Compound, Space group, Case, Method, Remark, Result
Fe6GaGe, P-6m2, -, r2SCAN, -, energy above the convex hull 37 meV atom⁻¹; cohesive energy E_c 4.40 eV/atom; total DOS at the Fermi energy 0.50 per eV per atom; γ_bare 9.44 mJ/(mol K²); ρ 8.13 g/cm3
Li3RhAl4, I4/mmm, -, "r2SCAN, harmonic, at constant volume", -, "constant-volume heat capacity at 298 K (r2SCAN, harmonic approximation) 166.4 J/(mol K)"
Ti4Ru3Ga, P4/mmm, -, r2SCAN, -, energy above the convex hull 46 meV atom⁻¹; cohesive energy E_c 5.77 eV/atom; total DOS at the Fermi energy 0.47 per eV per atom; γ_bare 8.80 mJ/(mol K²); ρ 7.99 g/cm3
RuIr3, P4/mmm, on the lattice of FeIr3, PBEsol+DMFT, -, coefficient of the T-linear term in the electronic heat capacity 8.400 mJ/(mol K²)
V6RhSi, Pm-3, -, PET-OMAD-S (machine-learned potential), -, lowest q = 0 optical phonon frequency ν_opt (minus sign if imaginary) 169.3 cm-1; orientation-averaged linear thermal expansion coefficient α_L(300 K) 7.302 ×10⁻⁶ K⁻¹; mode-averaged Grüneisen parameter at room temperature 1.512; molar heat capacity at constant pressure and 300 K 182.08 J/(mol K); S_298.15 202.24 J/(mol K)
Ta4NbW, P4/mmm, -, PBEsol+DMFT, -, coefficient of the T-linear term in the electronic heat capacity 17.112 mJ/(mol K²)
melt-quenched amorphous 70.1SiO2-19.5Li2O-10.4Al2O3 (mol%), -, -, r2SCAN+rVV10, a learned potential made the glass, S_vib at room temperature 1.76 k_B per atom; zero-point vibrational energy 96.1 meV atom⁻¹
Li2PaPuCl8, P-1, -, r2SCAN+U, -, energy above the convex hull 48 meV atom⁻¹; total DOS at the Fermi energy 0.26 per eV per atom; γ_bare 7.4 mJ/(mol K²); ρ 3.69 g/cm3; DOS at E_F with SOC 0.34 per eV per atom